Calculated properties

Task: estimate the HSE06 + SOC result for holes in cubic Ca2Sn in Fm-3m.
Answer: peak thermoelectric power factor per relaxation time at 300 K 21 ×10¹⁰ W/(m K² s), peak thermoelectric power factor per relaxation time at 600 K 46 ×10¹⁰ W/(m K² s) and peak thermoelectric power factor per relaxation time at 900 K 58 ×10¹⁰ W/(m K² s)

Q: What does r²SCAN + SOC give for electrons in AuGeP in C2 (remark: The undoped crystal's own electrons and holes change the coefficient by 10 μV/K or more up to 10¹⁸ per cm³ at 600 K and up to 10¹⁹ at 900 K, and the second set's often at heavier doping and lower temperature too. Those values, of which some even have their sign reversed, hang on the gap, and on giving electrons and holes the same relaxation time. r2SCAN usually makes a gap too narrow. HSE06 gives these bands a gap of 0.57 eV)?
A: The (PF/τ)_max (300 K, abs(S) ≥ 100 μV/K) is 5.8 ×10¹⁰ W/(m K² s) and the (PF/τ)_max (600 K, abs(S) ≥ 100 μV/K) is 51 ×10¹⁰ W/(m K² s).

Task: estimate the HSE06 + SOC result for holes in CdIn4P4Se in R3m.
Answer: peak thermoelectric power factor per relaxation time at 300 K 5.0 ×10¹⁰ W/(m K² s), peak thermoelectric power factor per relaxation time at 600 K 17 ×10¹⁰ W/(m K² s) and peak thermoelectric power factor per relaxation time at 900 K 32 ×10¹⁰ W/(m K² s)

Task: estimate the HSE06 + SOC result for electrons as charge carriers in CaO2 in Pna21.
Answer: peak thermoelectric power factor per relaxation time at 300 K 32 ×10¹⁰ W/(m K² s), peak thermoelectric power factor per relaxation time at 600 K 53 ×10¹⁰ W/(m K² s) and peak thermoelectric power factor per relaxation time at 900 K 59 ×10¹⁰ W/(m K² s)

Q: What does HSE06 + SOC give for holes in PdK2Cl4 in P4/mmm?
A: The peak thermoelectric power factor per relaxation time at 300 K is 18 ×10¹⁰ W/(m K² s), the peak thermoelectric power factor per relaxation time at 600 K is 22 ×10¹⁰ W/(m K² s) and the peak thermoelectric power factor per relaxation time at 900 K is 20 ×10¹⁰ W/(m K² s).

Q: What does HSE06 + SOC give for holes in ScCuBaTe3 in Cmcm?
A: The peak thermoelectric power factor per relaxation time at 300 K is 3.2 ×10¹⁰ W/(m K² s), the peak thermoelectric power factor per relaxation time at 600 K is 11 ×10¹⁰ W/(m K² s) and the peak thermoelectric power factor per relaxation time at 900 K is 20 ×10¹⁰ W/(m K² s).

Task: estimate the HSE06 + SOC result for holes in ordered Mg0.5Cd0.5SnP2 in I-4.
Answer: (PF/τ)_max (300 K, abs(S) ≥ 100 μV/K) 15 ×10¹⁰ W/(m K² s)

Q: What does HSE06 + SOC give for electrons as charge carriers in Be2(BO3)(OH)·H2O in P1?
A: The peak thermoelectric power factor per relaxation time at 300 K is 3.1 ×10¹⁰ W/(m K² s), the peak thermoelectric power factor per relaxation time at 600 K is 8.6 ×10¹⁰ W/(m K² s) and the peak thermoelectric power factor per relaxation time at 900 K is 16 ×10¹⁰ W/(m K² s).